{"formula": "Pd6SiC2", "sg": "P-6", "xc": "GGA-PBEsol", "unit-cell volume (9 atoms) [Å³]": 112.1}
{"formula": "GaAlP2", "sg": "P3m1", "xc": "GGA-PBEsol", "unit-cell volume [Å³]": 81.17, "number of formula units Z": 1}
{"formula": "anatase titania", "xc": "B3LYP", "unit-cell volume (Z = 4) [Å³]": 138.7}
{"formula": "CsBeVS3", "sg": "P2_1/m", "xc": "r²SCAN", "unit-cell volume (12 atoms) [Å³]": 271.1}
{"formula": "Cs2Pd3Se4", "sg": "Fmmm", "xc": "r2SCAN+rVV10", "unit-cell volume (36 atoms) [Å³]": 1015}
{"formula": "3R-molybdenum(IV) selenide", "sg": "R3m", "xc": "r2SCAN+rVV10", "unit-cell volume (hexagonal axes) [Å³]": 186.5, "number of atoms in the cell": 9, "volume per atom [Å³]": 20.72}
{"formula": "ZrV2C2", "sg": "Immm", "xc": "r²SCAN", "unit-cell volume (10 atoms) [Å³]": 123.4}
{"formula": "Mo4Cu3", "sg": "Fmmm", "xc": "MACE-MPA-0 (machine-learned potential)", "unit-cell volume (Z = 4) [Å³]": 400.7}
{"formula": "InAlB2N4", "sg": "I-42m", "xc": "MACE-MPA-0 (machine-learned potential)", "unit-cell volume (16 atoms) [Å³]": 147.3}
{"formula": "VNbC2", "sg": "R-3m", "xc": "MACE-MPA-0 (machine-learned potential)", "unit-cell volume (hexagonal axes) [Å³]": 123.1, "number of formula units Z": 3, "volume per atom [Å³]": 10.26}
{"formula": "Pb2Cu3Cl8", "sg": "C2/m", "xc": "r2SCAN+rVV10", "unit-cell volume (Z = 2) [Å³]": 622.2}
{"formula": "L10 PdAu", "xc": "GGA-PBE", "unit-cell volume [Å³]": 33.09, "number of formula units Z": 1, "volume per atom [Å³]": 16.55}